Computed values

Q: What does HSE12s give for V3Cu2 (No. 139)?
A: The volume of the unit cell is 125.3 Å³ and the number of formula units Z is 2.

Q: What does PBEsol give for Ta5NbC3N3 (Imm2)?
A: The volume of the unit cell (24 atoms) is 278.4 Å³.

Q: What does r2SCAN give for Al2GeSe (No. 122)?
A: The volume of the unit cell (Z = 4) is 378.3 Å³.

Task: estimate the r2SCAN result for KFe2S2 (No. 139).
Answer: volume of the unit cell 193.1 Å³ and number of atoms in the cell 10

Task: estimate the PBEsol result for bcc Fe (Im-3m).
Answer: volume of the unit cell 21.66 Å³ and number of atoms in the cell 2

Q: What does LDA give for Cu6S2Se (No. 139)?
A: The volume of the unit cell is 251.8 Å³, the number of atoms in the cell is 18 and the volume per atom is 13.99 Å³.

Q: What does vdW-DF-C09 give for PdSnF6 (No. 166)?
A: The volume of the unit cell (hexagonal axes, 24 atoms) is 308.9 Å³.

Task: estimate the PET-OMat-S+D3(BJ) (machine-learned potential) result for TiWO5 (No. 5).
Answer: volume of the unit cell (Z = 4) 319.2 Å³ and volume per atom 11.40 Å³

Task: estimate the BEEF-vdW result for LuLiO2 (P63/mmc).
Answer: volume of the unit cell (8 atoms) 117.5 Å³ and volume per atom 14.69 Å³

Task: estimate the vdW-DF3-opt2 result for kesterite Cu2ZnGeS4.
Answer: volume of the unit cell 299.2 Å³ and number of atoms in the cell 16

Task: estimate the PBE+U result for Gd12Co6Pb (Im-3).
Answer: volume of the unit cell 951.9 Å³ and number of atoms in the cell 38

Q: What does r2SCAN give for MgSn2HgSe4 (P2/m)?
A: The volume of the unit cell (8 atoms) is 198.2 Å³.

Q: What does MACE-MPA-0 (machine-learned potential) give for Lu2Pt2Al (No. 12)?
A: The volume of the unit cell is 200.1 Å³ and the number of atoms in the cell is 10.

Task: estimate the PET-OMat-S (machine-learned potential) result for PdAuIn4 (No. 123).
Answer: volume of the unit cell 141.5 Å³ and number of atoms in the cell 6

Task: estimate the rVV10 result for 3R-MoSe2 (No. 160).
Answer: volume of the unit cell (hexagonal axes, Z = 3) 191.6 Å³

Task: estimate the rev-vdW-DF2 result for InGaPSb (Pm).
Answer: volume of the unit cell 220.5 Å³ and number of formula units Z 2

Q: What does r2SCAN+rVV10 give for Al2NbVTe6 (No. 2)?
A: The volume of the unit cell (80 atoms) is 2302 Å³ and the volume per atom is 28.78 Å³.

Q: What does r2SCAN give for Sc5CrRu6 (No. 71)?
A: The volume of the unit cell (24 atoms) is 376.6 Å³.

Task: estimate the r2SCAN result for Nb5Si3 (No. 140).
Answer: volume of the unit cell (32 atoms) 511.4 Å³

Q: What does r2SCAN give for Ta6InSb (No. 200)?
A: The volume of the unit cell (8 atoms) is 147.8 Å³.

Task: estimate the r2SCAN result for Sc9In3N2 (No. 164).
Answer: volume of the unit cell 270.8 Å³ and number of formula units Z 1

Task: estimate the r2SCAN result for Hg3Te2F2 (No. 199).
Answer: volume of the unit cell (Z = 4) 721.6 Å³ and volume per atom 25.77 Å³

Q: What does r2SCAN+rVV10 give for ScAs3S6 (P-1)?
A: The volume of the unit cell is 1790 Å³, the number of atoms in the cell is 80 and the volume per atom is 22.38 Å³.

Task: estimate the vdW-DF3-opt2 result for defect chalcopyrite HgGa2S4.
Answer: volume of the unit cell (Z = 2) 315.7 Å³